Simulation summary

formula & symmetry & functional & result \\
\hline
strontium nickel germanide SrNi$_5$Ge$_2$ & Immm & DFT-r2SCAN & conventional cell volume 233.3 Å³; number of formula units Z 2 \\
In3GaP2Sb2 & Fmm2 & PBE+D3(BJ) & conventional cell volume 920.7 Å³; number of atoms in the cell 32; volume per atom 28.77 Å³ \\
Ba2P & R-3m & DFT-PBEsol & unit cell volume (hexagonal axes, 9 atoms) 433.7 Å³ \\
NdS$_2$ (neodymium disulfide) & P2$_1$/c & r2SCAN+rVV10 & unit-cell volume 262.6 Å³; number of atoms in the cell 12 \\
K$_2$SeS & P6$_3$mc & MACE-MPA-0 (machine-learned potential) & unit cell volume 271.4 Å³; number of atoms in the cell 8; volume per atom 33.93 Å³ \\
CsZnInBr4Cl2 & C2 & PET-OMAD-S (machine-learned potential) & conventional cell volume (Z = 2) 614.4 Å³ \\
Hf4Si3Ge & Pmm2 & DFT-PBEsol & volume of the conventional unit cell 157.2 Å³; number of formula units Z 1 \\
intermetallic Cu$_2$AgZn & P4/mmm & r2SCAN+D3(BJ)-ATM & conventional cell volume (4 atoms) 53.15 Å³; volume per atom 13.29 Å³ \\
Mg$_4$Cd$_2$TeSe$_5$ & P1 & vdW-DF3-opt1 & volume of the unit cell (12 atoms) 335.4 Å³; volume per atom 27.95 Å³ \\
lithium tantalum niobium oxide Li$_8$TaNb$_7$O$_{24}$ & R3 & DFT-r2SCAN & conventional cell volume (hexagonal axes) 1268 Å³; number of formula units Z 3; volume per atom 10.57 Å³ \\
NiZrHfSi2 & C2/m, #12 & DFT-r2SCAN & unit cell volume (20 atoms) 314.8 Å³ \\
barium yttrium hafnium selenide BaY$_2$Hf$_4$Se$_{12}$ & C2/m & r2SCAN+rVV10 & unit cell volume 1093 Å³; number of formula units Z 2; volume per atom 28.76 Å³ \\
cesium radium arsenide CsRaAs & F$\bar{4}$3m & DFT-r2SCAN & cell volume (12 atoms) 562.1 Å³ \\
SrCo12B6 & R-3m & DFT-r2SCAN & unit-cell volume (hexagonal axes, Z = 3) 571.1 Å³; volume per atom 10.02 Å³ \\
Gd$_4$N$_2$Se$_3$ & C2/m & DFT-r2SCAN & cell volume V (Z = 2) 425.0 Å³ \\
rock-salt sodium iodide & - & DFT-PBE & cell volume 276.4 Å³; number of formula units Z 4 \\
PbTe & P63/mmc & DFT-HSE06 & volume of the conventional unit cell 171.6 Å³; number of formula units Z 2 \\
intermetallic Au$_3$CuNi$_2$Sn$_2$ & Amm2 & DFT-r2SCAN & unit cell volume 268.2 Å³; number of formula units Z 2 \\
TiClF & P63/mmc & DFT-PBEsol & cell volume V (6 atoms) 115.1 Å³; volume per atom 19.19 Å³ \\
intermetallic LiMgIrSn & F$\bar{4}$3m & DFT-r2SCAN & cell volume (16 atoms) 258.9 Å³; volume per atom 16.18 Å³ \\
KBiS$_2$ (potassium bismuth disulfide) & P4$_1$22 & r2SCAN+rVV10 & cell volume 459.5 Å³; number of formula units Z 4 \\
calcite calcium carbonate & - & DFT-PBEsol & unit cell volume (hexagonal axes) 364.6 Å³; number of formula units Z 6; volume per atom 12.15 Å³ \\
zinc-blende SiGe & F$\bar{4}$3m & DFT-PBE & volume of the conventional unit cell (8 atoms) 176.8 Å³ \\
AuGaS2 & Ibam & HSEsol & unit-cell volume (Z = 4) 350.2 Å³ \\
InB$_3$N$_4$ & P$\bar{4}$3m & DFT-r2SCAN & unit cell volume 64.57 Å³; number of formula units Z 1; volume per atom 8.071 Å³ \\
SnGe3Se2S2 & Pm & rev-vdW-DF2 & unit cell volume (8 atoms) 185.3 Å³ \\
BaTe$_3$ (barium tritelluride) & P$\bar{4}$2$_1$m & r2SCAN+rVV10 & volume of the unit cell 281.4 Å³; number of formula units Z 2 \\
intermetallic Zr$_5$Ir & C2/m & DFT-r2SCAN & volume of the conventional unit cell 254.8 Å³; number of formula units Z 2; volume per atom 21.23 Å³ \\
strontium bismuth oxide Sr$_4$BiO$_7$ & P2$_1$ & DFT-r2SCAN & volume of the unit cell 388.1 Å³; number of atoms in the cell 24 \\
Cs2MoRe2As3 & Amm2 & DFT-PBE & cell volume (Z = 4) 902.4 Å³ \\
intermetallic Pt$_3$Ni$_5$ & P4/mmm & DFT-PBEsol & unit-cell volume 98.12 Å³; number of formula units Z 1 \\
BiIn2CrO6 & R3 & r2SCAN+U & cell volume V (hexagonal axes) 385.2 Å³; number of atoms in the cell 30 \\